Computed values

tetragonal Al2BP3 in I-4m2 by DFT-PBEsol -> unit cell volume 206.8 Å³, number of atoms in the cell 12
tetragonal NdInOSe2 in P4/nmm by DFT-PBEsol -> cell volume 211.1 Å³, number of atoms in the cell 10, volume per atom 21.11 Å³
monoclinic ZrS3 in P21/m by vdW-DF-cx -> volume of the unit cell 163.5 Å³, number of formula units Z 2
Rh4Ni in R-3m by MACE-MPA-0 (machine-learned potential) -> unit cell volume (hexagonal axes) 204.8 Å³, number of formula units Z 3, volume per atom 13.65 Å³
rock-salt AgF by PET-OMAD-S (machine-learned potential) -> volume of the unit cell 116.4 Å³, number of atoms in the cell 8
Cr2GaC in P63/mmc by BLYP -> volume of the conventional unit cell (8 atoms) 94.40 Å³, volume per atom 11.80 Å³
tetragonal Ti4AuAl3 in P4/mmm by r²SCAN+SOC -> conventional cell volume (Z = 1) 129.2 Å³
orthorhombic Ba2BiFeS5 in Pnma by DFT-r2SCAN -> conventional cell volume (Z = 4) 977.4 Å³
rhombohedral Y6SbS6 in R-3 by DFT-r2SCAN -> cell volume V (hexagonal axes, 39 atoms) 943.0 Å³
La3YN4 in Pm-3m by DFT-PBEsol -> cell volume V (Z = 1) 137.4 Å³
B3N2As in P3m1 by rSCAN -> cell volume V (Z = 1) 49.69 Å³
tetragonal CsMgP in P4/nmm by r²SCAN+rVV10 -> volume of the conventional unit cell 170.4 Å³, number of formula units Z 2
rhombohedral K3Ba3IrO8 in R-3m by DFT-r2SCAN -> unit cell volume (hexagonal axes) 901.8 Å³, number of formula units Z 3
MgLaCuP2 in P3m1 by DFT-PBEsol -> volume of the unit cell 99.88 Å³, number of atoms in the cell 5
rhombohedral KTlAl2I8 in R-3 by r²SCAN+rVV10 -> conventional cell volume (hexagonal axes, 36 atoms) 1535 Å³
orthorhombic RuB2 in Pmmn by DFT-r2SCAN -> cell volume V (6 atoms) 53.78 Å³
tetragonal Cd3ZnSe4 in I-42m by Stillinger-Weber (force field) -> unit cell volume 422.2 Å³, number of formula units Z 2
tetragonal HfZnAl2 in P4/mmm by DFT-r2SCAN -> volume of the unit cell 65.28 Å³, number of atoms in the cell 4
tetragonal Ti4PdCu in I422 by DFT-r2SCAN -> unit cell volume 192.2 Å³, number of atoms in the cell 12
tetragonal NiPd5Cd2 in I4/mmm by SevenNet-l3i5 (machine-learned potential) -> unit cell volume 256.1 Å³, number of formula units Z 2, volume per atom 16.01 Å³
monoclinic Cu5Sn in P2/m by BEEF-vdW -> unit cell volume (Z = 1) 84.41 Å³, volume per atom 14.07 Å³
TiW2O6 in Cmmm by r²SCAN+U -> conventional cell volume (Z = 2) 211.7 Å³, volume per atom 11.76 Å³
cubic Ca2TiPbO6 in Fm-3m by MACE-MPA-0 (machine-learned potential) -> volume of the unit cell 540.6 Å³, number of atoms in the cell 40
orthorhombic Bi2Se3 in Fddd by r²SCAN+rVV10 -> volume of the unit cell (80 atoms) 2458 Å³